Calculated properties

* AgFeGe2O6 (space group C2/c): r2SCAN+U elastic constant C44 46.9 GPa, elastic constant C55 42.1 GPa, elastic constant C66 54.9 GPa, elastic constant C15 17.3 GPa, elastic constant C25 14.8 GPa, elastic constant C35 7.1 GPa